First-principles data

According to PET-OMat-S (machine-learned potential), V2C (space group P-3m1) has a volume of the conventional unit cell (3 atoms) of 32.71 Å³. At the DFT-PBEsol level, FrKBr2 (space group R-3m) shows a unit cell volume (hexagonal axes) of 501.1 Å³ and a number of atoms in the cell of 12. At the DFT-r2SCAN level, Cs2KNiO3 (space group P21/m) shows a unit cell volume (14 atoms) of 338.5 Å³. According to PET-OMAD-S (machine-learned potential), Pt5Ga (space group Cmmm) has a unit-cell volume of 177.6 Å³, a number of atoms in the cell of 12 and a volume per atom of 14.80 Å³.